| Compound | Symmetry | Functional | Result |
|---|---|---|---|
| Cu6 Si1 Zn8 | R$\bar{3}$, #148 | r2SCAN | E$_{hull}$ 70 meV atom⁻¹; E$_{coh}$ per atom 2.70 eV per atom; total density of states (TDOS) at E$_{F}$ 0.25 per eV per atom; bare Sommerfeld coefficient 8.7 mJ/(mol K²); density ρ 7.38 g/cc |
| Ir1 Pt2 Rh5 | I4/mmm, #139 | r2SCAN | E$_{hull}$ 3 meV atom⁻¹; E$_{coh}$ per atom 5.74 eV per atom; total density of states (TDOS) at E$_{F}$ 1.18 per eV per atom; bare Sommerfeld coefficient 22.24 mJ/(mol K²); density ρ 16.07 g/cc; heat of formation with spin-orbit effects included -0.040 eV per atom |
| Te1 Y1 | P$\bar{6}$m2, #187 | r2SCAN+rVV10 | E$_{hull}$ 9 meV atom⁻¹; E$_{coh}$ per atom 4.99 eV per atom; total density of states (TDOS) at E$_{F}$ 0.28 per eV per atom; bare Sommerfeld coefficient 1.34 mJ/(mol K²); density ρ 6.14 g/cc; heat of formation with spin-orbit effects included -1.561 eV per atom |
| Cr3 Ir4 W1 | I4/mmm, #139 | r2SCAN | E$_{hull}$ 14 meV atom⁻¹; E$_{coh}$ per atom 6.11 eV per atom; total density of states (TDOS) at E$_{F}$ 0.71 per eV per atom; bare Sommerfeld coefficient 13.36 mJ/(mol K²); density ρ 16.44 g/cc; heat of formation with spin-orbit effects included -0.244 eV per atom |